MnVS4 in Cmmm by PBE (remark: doubtful; another spin order may be lower) → total magnetic moment 2.26 μB/formula unit
alpha-LiGaO2 by HSE06 → magnetic moment per formula unit 0.00 μB